DFT results

[PET-MAD-S 1.6 (machine-learned potential)] YWN3 (Pm): average volume per atom = 15.3 Å³/atom